First-principles data

[r²SCAN+rVV10] triclinic C18H28F6O6Zn (P-1): shortest H–O distance = 0.98 Å, shortest H–C distance = 1.08 Å, shortest C–O distance = 1.25 Å, shortest C–F distance = 1.34 Å, C–C nearest-neighbor distance = 1.38 Å, shortest Zn–O distance = 2.02 Å
[r2SCAN] tetragonal Mn1 Pt4 W1 (P4/mmm): largest spin magnetic moment in an atom-centered sphere = 3.95 μ_B
[r2SCAN] orthorhombic Eu2 In4 Ni1 Rh1 (Amm2): DOS at EF = 0.72 per eV per atom
[r²SCAN+rVV10] trigonal Ag1 Cl6 Re1 Tl1 (P-31c): electron effective mass m* = 4.70 m₀
[r2SCAN] monoclinic P1 S5 Sc5 (C2/m): elastic constant C11 = 170 GPa, elastic constant C12 = 34.0 GPa, elastic constant C13 = 48.7 GPa, elastic constant C22 = 220 GPa, elastic constant C23 = 34.0 GPa, elastic constant C33 = 179 GPa
[r2SCAN] orthorhombic Pt5 Ta1 (Cmmm): DOS at EF = 0.68 per eV per atom
[HSE06] Ba2MnNiAs2N (P1) (remark: doubtful): computed band gap Eg = 0.0 eV
[r2SCAN] monoclinic O1 S2 Yb2 (P21/c): orbital-resolved DOS at EF for Yb 5d (eV⁻¹ per Yb atom) = 0.016, orbital-resolved DOS at EF for Yb 4f (eV⁻¹ per Yb atom) = 0.79, orbital-resolved DOS at EF for O 2p (eV⁻¹ per O atom) = 0.039, orbital-resolved DOS at EF for S 3p (eV⁻¹ per S atom) = 0.085